Q: What does r²SCAN give for SrAuAl [#129]?
A: The absorption of a small sphere in water (400 to 700 nm) is 20 μm²/μm³ and the absorption of a small sphere in water (700 to 1350 nm) is 5.6 μm²/μm³.

Task: estimate the r²SCAN result for Fe5IrSi2 [#115].
Answer: absorption of a small sphere in water (400 to 700 nm) 14 μm²/μm³ and absorption of a small sphere in water (700 to 1350 nm) 5.8 μm²/μm³

Q: What does r²SCAN give for LaPt3B [#74]?
A: The absorption of a small sphere in water (400 to 700 nm) is 15 μm²/μm³ and the absorption of a small sphere in water (700 to 1350 nm) is 5.2 μm²/μm³.

Task: estimate the r²SCAN result for Mn4Co3Pt [Pmmm].
Answer: absorption of a small sphere in water (400 to 700 nm) 10 μm²/μm³ and absorption of a small sphere in water (700 to 1350 nm) 7.9 μm²/μm³

Q: What does r²SCAN give for LaPtP [#194]?
A: The absorption of a small sphere in water (400 to 700 nm) is 13 μm²/μm³ and the absorption of a small sphere in water (700 to 1350 nm) is 6.2 μm²/μm³.

Task: estimate the r²SCAN result for Ca5Ag2Si2 [#64].
Answer: absorption of a small sphere in water (400 to 700 nm) 21 μm²/μm³ and absorption of a small sphere in water (700 to 1350 nm) 9.8 μm²/μm³

Task: estimate the r²SCAN result for TiMn6Ge6 [#191].
Answer: absorption of a small sphere in water (400 to 700 nm) 13 μm²/μm³ and absorption of a small sphere in water (700 to 1350 nm) 4.3 μm²/μm³

Q: What does r²SCAN give for BaSrPd [#74]?
A: The absorption of a small sphere in water (400 to 700 nm) is 39 μm²/μm³ and the absorption of a small sphere in water (700 to 1350 nm) is 9.0 μm²/μm³.

Q: What does r²SCAN give for ordered In0.1875Ga0.75Al0.0625 [#123]?
A: The absorption of a small sphere in water (400 to 700 nm) is 2.9 μm²/μm³ and the absorption of a small sphere in water (700 to 1350 nm) is 0.86 μm²/μm³.

Task: estimate the r²SCAN result for BaY4Al5 [#123].
Answer: absorption of a small sphere in water (400 to 700 nm) 14 μm²/μm³ and absorption of a small sphere in water (700 to 1350 nm) 3.7 μm²/μm³

Task: estimate the r²SCAN result for ScRhGa4 [#63].
Answer: absorption of a small sphere in water (400 to 700 nm) 12 μm²/μm³ and absorption of a small sphere in water (700 to 1350 nm) 4.3 μm²/μm³

Q: What does r²SCAN give for Sc2ZnAl3 [#25]?
A: The absorption of a small sphere in water (400 to 700 nm) is 15 μm²/μm³ and the absorption of a small sphere in water (700 to 1350 nm) is 5.1 μm²/μm³.

Task: estimate the r2SCAN+rVV10 result for TiSnS4 [#10].
Answer: absorption of a small sphere in water (400 to 700 nm) 11 μm²/μm³ and absorption of a small sphere in water (700 to 1350 nm) 2.8 μm²/μm³

Q: What does r²SCAN give for AcCu2GeSi [#107]?
A: The absorption of a small sphere in water (400 to 700 nm) is 15 μm²/μm³ and the absorption of a small sphere in water (700 to 1350 nm) is 7.7 μm²/μm³.

Q: What does r²SCAN give for Pd8AlSb2 [#71]?
A: The absorption of a small sphere in water (400 to 700 nm) is 20 μm²/μm³ and the absorption of a small sphere in water (700 to 1350 nm) is 4.6 μm²/μm³.

Task: estimate the r²SCAN result for Sc3VRu4 [#123].
Answer: absorption of a small sphere in water (400 to 700 nm) 11 μm²/μm³ and absorption of a small sphere in water (700 to 1350 nm) 5.0 μm²/μm³

Q: What does r²SCAN give for TaNbC [C2/m]?
A: The absorption of a small sphere in water (400 to 700 nm) is 12 μm²/μm³ and the absorption of a small sphere in water (700 to 1350 nm) is 4.9 μm²/μm³.

Task: estimate the r²SCAN result for Ba3Zn3In8 [#71].
Answer: absorption of a small sphere in water (400 to 700 nm) 14 μm²/μm³ and absorption of a small sphere in water (700 to 1350 nm) 4.2 μm²/μm³

Task: estimate the r²SCAN result for Ti3CO [#15].
Answer: absorption of a small sphere in water (400 to 700 nm) 19 μm²/μm³ and absorption of a small sphere in water (700 to 1350 nm) 5.1 μm²/μm³

Q: What does r²SCAN give for Y2NiSn3 [Cm]?
A: The absorption of a small sphere in water (400 to 700 nm) is 14 μm²/μm³ and the absorption of a small sphere in water (700 to 1350 nm) is 5.1 μm²/μm³.

Task: estimate the r2SCAN+rVV10 result for La4Cu3Sb8 [#121].
Answer: absorption of a small sphere in water (400 to 700 nm) 14 μm²/μm³ and absorption of a small sphere in water (700 to 1350 nm) 8.0 μm²/μm³

Q: What does r²SCAN give for CuAu4Zn2Sn [#166]?
A: The absorption of a small sphere in water (400 to 700 nm) is 15 μm²/μm³ and the absorption of a small sphere in water (700 to 1350 nm) is 1.5 μm²/μm³.

Q: What does r²SCAN give for Ca2Au15In2 [#166]?
A: The absorption of a small sphere in water (400 to 700 nm) is 24 μm²/μm³ and the absorption of a small sphere in water (700 to 1350 nm) is 3.7 μm²/μm³.

Task: estimate the r2SCAN+rVV10 result for In3Se2S2 [C2/m].
Answer: absorption of a small sphere in water (400 to 700 nm) 4.4 μm²/μm³ and absorption of a small sphere in water (700 to 1350 nm) 12 μm²/μm³

Task: estimate the r²SCAN result for TaNb2Rh3 [#123].
Answer: absorption of a small sphere in water (400 to 700 nm) 10 μm²/μm³ and absorption of a small sphere in water (700 to 1350 nm) 5.3 μm²/μm³

Task: estimate the r²SCAN result for Y2Ni3Si5 [#72].
Answer: absorption of a small sphere in water (400 to 700 nm) 14 μm²/μm³ and absorption of a small sphere in water (700 to 1350 nm) 5.9 μm²/μm³

Q: What does r²SCAN give for Th6CoTl2 [#189]?
A: The absorption of a small sphere in water (400 to 700 nm) is 13 μm²/μm³ and the absorption of a small sphere in water (700 to 1350 nm) is 3.0 μm²/μm³.

Q: What does r²SCAN give for Ba4AgP [P4/mmm]?
A: The absorption of a small sphere in water (400 to 700 nm) is 14 μm²/μm³ and the absorption of a small sphere in water (700 to 1350 nm) is 19 μm²/μm³.

Task: estimate the r²SCAN result for Sr3InGaSi2 [#44].
Answer: absorption of a small sphere in water (400 to 700 nm) 12 μm²/μm³ and absorption of a small sphere in water (700 to 1350 nm) 5.1 μm²/μm³

Q: What does r²SCAN give for Ag4AuZn2 [#55]?
A: The absorption of a small sphere in water (400 to 700 nm) is 19 μm²/μm³ and the absorption of a small sphere in water (700 to 1350 nm) is 2.9 μm²/μm³.